Calculated properties

Q: What does HSE06 give for NH4Br (space group P-43m)?
A: The theoretical band gap is 5.50 eV.

Task: estimate the r2SCAN result for Hf2W3Si4 (space group P21/c).
Answer: plasma frequency 3.28 eV, Fermi velocity vF (rms) 3.50 ×10⁵ m/s, ρ0 × λ 17.0 ×10⁻¹⁶ Ω m², minimum plasma energy ħω_p 2.99 eV, largest principal value of ωp 3.53 eV and product of bulk resistivity and mean free path (ρ0λ) along the optimal axis 15.3 ×10⁻¹⁶ Ω m²

Task: estimate the r²SCAN+rVV10 result for CuMn2P2N5 (space group Cmc21).
Answer: Γ-point spin-phonon shift 31 cm^-1 and min ω_opt(Γ) over both magnetic orders 78 cm^-1

Task: estimate the HSE06 result for C6H17Cl3GeO2P2 (space group P-1).
Answer: theoretical Eg^dir 4.67 eV and theoretical electronic band gap Eg with SOC included 4.64 eV

Q: What does r2SCAN give for Ti4SnC2As (space group P-6m2)?
A: The CIE L* is 74, the a* coordinate in CIELAB color space is -1, the yellowness (b*) is 2 and the CIELAB chroma is 2.

Task: estimate the r2SCAN result for Au5In (space group Cmmm) (remark: metallic, and in good metals electrons carry most of the heat).
Answer: ratio of bulk to shear moduli (K/G) 7.88, speed of sound (longitudinal) 3.08 km/s, transverse elastic wave velocity vt 1.02 km/s, vm 1.16 km/s, Debye temperature θD 131 K and minimum phonon thermal conductivity 0.41 W/m·K

Q: What does r²SCAN+rVV10 give for Na2YCl5 (space group Cmcm)?
A: The energy above the hull (EAH) is 54 meV/atom, the energy of cohesion is 4.02 eV/atom and the crystal density is 2.22 g/cm^3.

Task: estimate the r²SCAN+rVV10 with HSE06 band edges result for the N_Se defect in Sn2P2Se6 (space group P21/c) (site 4e at 0.29 0.7 0.96, in the growth that favours it most) (remark: further charges may be stable).
Answer: E_form (EF at midgap) 1.73 eV

Task: estimate the r2SCAN result for RbCaAsO4 (space group Cmcm).
Answer: me* along a 0.43 m_e, conduction-band effective mass along c 0.49 m_e and electron effective mass along b 0.50 m_e

Q: What does r2SCAN give for CaGaAl (space group Pnma)?
A: The zz component of the Ca electric-field-gradient tensor in its principal axis system is 0.87 ×10²¹ V/m², the EFG asymmetry parameter η at the Ca site is 0.18, the magnitude of CQ(Ca) is 0.854 MHz, the highest-frequency Ca NQR line is 0.182 MHz, the zz component of the Ga electric-field-gradient tensor in its principal axis system is 1.66 ×10²¹ V/m² and the EFG asymmetry parameter η at the Ga site is 0.20.

Task: estimate the r2SCAN result for NiRh4Zn5 (space group P4/mmm).
Answer: resistivity ρ at 300 K 5.8 μΩ-cm

Q: What does r2SCAN give for chalcopyrite GaAs0.5P0.5?
A: The 1D u_rms(Ga) at 0 K is 0.042 Å, the 1D u_rms(As) at 0 K is 0.039 Å and the 1D u_rms(P) at 0 K is 0.047 Å.

Q: What does r²SCAN+U give for LiNiCo2F8 (space group Cmmm)?
A: The shortest Co–F bond length is 1.92 Å, the shortest Ni–F bond length is 2.00 Å and the shortest Li–F bond length is 2.02 Å.

Q: What does r2SCAN give for La2ScIr4Si3 (space group P-4m2)?
A: The electron occupation of the 5d subshell per lanthanum atom is 2.2, the DOS-weighted average of E − EF over occupied La 5d states is -2.94 eV, the electron occupation of the 4f subshell per lanthanum atom is 0.2, the DOS-weighted average of E − EF over occupied La 4f states is -2.25 eV, the electron occupation of the 3d subshell per scandium atom is 1.9 and the DOS-weighted average of E − EF over occupied Sc 3d states is -2.63 eV.

Task: estimate the SevenNet-0 (machine-learned potential) result for Mg2Sc2Cu (space group I4/mmm).
Answer: V/N 21.2 A^3/atom

Task: estimate the r²SCAN+rVV10 result for BiAlSeCl4 (space group I-4) (at 300 K).
Answer: frequency at which the normalised accumulated lattice thermal conductivity for 100 nm crystallites reaches 50% 17 cm^-1 and frequency at which the normalised accumulated lattice thermal conductivity for 100 nm crystallites reaches 90% 58 cm^-1

Q: What does r²SCAN with HSE06 band edges give for the Zr3Cu4Si2/c-BN(001) contact (remark: this method failed its lab check)?
A: The Schottky barrier Φn is 3.24 eV and the Schottky barrier Φp is 2.54 eV.

Q: What does r²SCAN+rVV10 give for Hg2SeBrCl (space group C2/m)?
A: The V/N is 29.4 A^3/atom.

Task: estimate the r2SCAN result for BaGaF5 (space group P212121) (remark: signs depend on the cell's orientation).
Answer: piezoelectric stress coefficient e14 0.14 C/m2, piezoelectric stress coefficient e25 -0.04 C/m2 and piezoelectric stress coefficient e36 0.11 C/m2

Q: What does r2SCAN give for Hf3FeZn (space group Fmmm)?
A: The magnetic moment per atom is 0.00 Bohr magnetons per atom.

Task: estimate the r²SCAN+U result for Sr2NiIrO6 (space group P1).
Answer: percent expansion of the a axis for 1% volume expansion 0.36, percentage b-axis strain at 1% volumetric strain 0.33 and percentage lattice strain Δc/c at 1% volume dilatation 0.33

Q: What does SCAN give for MnAu5 (space group Pmmn) (spins ferromagnetic)?
A: The DOS near EF (about ±0.4 eV) is 0.308 states/eV per atom, the spin polarization near the Fermi level is -19.00 % and the largest atomic spin magnetic moment is 4.285 μ_B.

Task: estimate the r2SCAN result for the (110) surface plane of B2 PtAl (space group Pm-3m) (10.8 Å film).
Answer: surface energy per unit area 1.07 J m-2

Task: estimate the r2SCAN result for the (010) surface plane of β-ZrSi (terminated by Si over Zr).
Answer: surface energy per unit area 1.82 J m-2